According to r2SCAN, Rb2LiPbF6 (R-3m) has a formation energy relative to the convex hull of 43 meV/atom, an E_coh of 3.86 eV per atom, a crystallographic density Dx of 4.69 g/cm3 and a formation energy E_f calculated with spin–orbit coupling (SOC) of -2.714 eV per atom. At the r2SCAN level, KTP-type potassium germanyl phosphate shows a formation energy relative to the convex hull of 0.0 meV/atom, an E_coh of 5.03 eV per atom and a crystallographic density Dx of 3.69 g/cm3. At the r2SCAN+rVV10 level, C20H32O6 (C2) shows a formation energy relative to the convex hull of 169 meV/atom, an E_coh of 4.51 eV per atom and a crystallographic density Dx of 1.26 g/cm3. According to r2SCAN+rVV10, Sn4I7Br (P3m1) has a formation energy relative to the convex hull of 10 meV/atom, an E_coh of 2.68 eV per atom, a crystallographic density Dx of 5.03 g/cm3 and a formation energy E_f calculated with spin–orbit coupling (SOC) of -0.535 eV per atom. At the r2SCAN+rVV10 level, Tl3NbS4 (P-1) shows a formation energy relative to the convex hull of 0.0 meV/atom, an E_coh of 4.04 eV per atom, a crystallographic density Dx of 6.20 g/cm3 and a formation energy E_f calculated with spin–orbit coupling (SOC) of -0.714 eV per atom. According to r2SCAN+rVV10, Cs6NiSi2S8 (P-1) has a formation energy relative to the convex hull of 4 meV/atom, an E_coh of 3.87 eV per atom and a crystallographic density Dx of 3.49 g/cm3. At the r2SCAN+rVV10 level, TlIn4I5 (R-3m) shows a formation energy relative to the convex hull of 54 meV/atom, an E_coh of 2.53 eV per atom, a crystallographic density Dx of 5.26 g/cm3 and a formation energy E_f calculated with spin–orbit coupling (SOC) of -0.478 eV per atom. At the r2SCAN level, Sr(N3)F (P21/m) shows a formation energy relative to the convex hull of 77 meV/atom, an E_coh of 4.81 eV per atom and a crystallographic density Dx of 3.42 g/cm3.